FeO (space group C2/m) was studied in GW (G₀W₀@HSE06), where its spectral weight of the quasiparticle peak at the VBM equals 0.74 and its QP renormalization factor Z_CBM equals 0.82. YCuW2O8 (space group P-1) was studied in GW (G₀W₀@r2SCAN), where its spectral weight of the quasiparticle peak at the VBM equals 0.64 and its QP renormalization factor Z_CBM equals 0.76. GeAs4Te7 (space group P-3m1, #164) was studied in GW (G₀W₀@r2SCAN), where its spectral weight of the quasiparticle peak at the VBM equals 0.76 and its QP renormalization factor Z_CBM equals 0.76. Within GW (G₀W₀@HSE06), AuAsO3 (space group C2/m, #12) is found to have a spectral weight of the quasiparticle peak at the VBM of 0.76 and a QP renormalization factor Z_CBM of 0.78. I-copper tungsten sulfide was studied in GW (G₀W₀@r2SCAN), where its spectral weight of the quasiparticle peak at the VBM equals 0.72 and its QP renormalization factor Z_CBM equals 0.75. Within GW (G₀W₀@r2SCAN), 2H-CuFeO2 (space group P63/mmc) is found to have a spectral weight of the quasiparticle peak at the VBM of 0.65 and a QP renormalization factor Z_CBM of 0.60. Within GW (G₀W₀@HSE06), SrCuAs (space group P63/mmc, #194) is found to have a spectral weight of the quasiparticle peak at the VBM of 0.77 and a QP renormalization factor Z_CBM of 0.78. wurtz-stannite Cu2MgSiSe4 was studied in GW (G₀W₀@r2SCAN), where its spectral weight of the quasiparticle peak at the VBM equals 0.72 and its QP renormalization factor Z_CBM equals 0.79.